Simulation summary

Task: estimate the r²SCAN result for the Ta-Fe-Rh compound TaFe2Rh [P4/mmm].
Answer: colour parameter L* 81, redness (a*) -1, CIE 1976 b* coordinate -4 and metric chroma C*_ab 4

Task: estimate the r²SCAN result for the lanthanum copper phosphide LaCu2P2 [P-3m1].
Answer: colour parameter L* 65, redness (a*) -1, CIE 1976 b* coordinate -3 and metric chroma C*_ab 3

Task: estimate the r²SCAN result for La2Pd4Ge3Bi [P-4m2].
Answer: colour parameter L* 75, redness (a*) -3, CIE 1976 b* coordinate 10 and metric chroma C*_ab 10

Task: estimate the r²SCAN result for the Ca-Mg-Ag compound Ca3Mg2Ag [Cmmm].
Answer: colour parameter L* 80, redness (a*) 6, CIE 1976 b* coordinate 0.00 and metric chroma C*_ab 6